r2SCAN run on Sc2SiP (No. 63) finished: cell volume = 297.4 Å³, number of formula units Z = 4
r2SCAN run on Cs3Pd2P4 (No. 38) finished: cell volume (18 atoms) = 650.0 Å³
r2SCAN run on TiNi4Cu3 (No. 139) finished: cell volume (Z = 2) = 181.3 Å³, volume per atom = 11.33 Å³
r2SCAN run on Na2SiS3 (No. 36) finished: cell volume = 570.1 Å³, number of formula units Z = 4